Calculated properties

crystal, space group, functional, mean atomic volume [A^3/atom]
AgBaGe3, "I4mm, #107", MACE-MPA-0 (machine-learned potential), 24
As2In5P2Sb, "Imm2, #44", r²SCAN, 29
Ca2FN, "R-3m, #166", r²SCAN, 15
Cs2RuO4, Pnma, r²SCAN, 23
S24Tm19, "C2/m, #12", r²SCAN, 22
Ag2IrY3, "P-3m1, #164", r²SCAN, 22
As3Ga5N2, "I-4m2, #119", r²SCAN, 17
IrMn2RhSi2Ti2, "P-4m2, #115", r²SCAN, 13
BeCd2MgTe4, "P3m1, #156", HSE06, 32
C3Mo2Ti2, "R3m, #160", PBEsol, 11
BeCd3Se4, I-42m, PBEsol, 25
Au3Ti2Zr3, "P63/mcm, #193", r²SCAN, 19
Li3OF, R-3c, r²SCAN, 9
Ca2Zn6In, P-3m1, r²SCAN, 19
CaHg8, "I4/mmm, #139", r²SCAN, 25
Fe2Se3, P-3m1, r²SCAN, 21
MnScSi2Zr, "C2/m, #12", r²SCAN, 17
BiInSn, "P3m1, #156", r²SCAN, 29
Co2Ir3Ti3, "P-62m, #189", r2SCAN+rVV10, 14
Ac2NdRb3Te6, "C2/m, #12", r2SCAN+rVV10, 42
HgPb6Se7, "I4/mmm, #139", GFN1-xTB (tight binding), 26
BaN8OSi6, "Imm2, #44", HSE06, 12
Cs2Zr6Te9, P-62m, rev-vdW-DF2, 31
BiSbTe, "Pnma, #62", HSE06, 34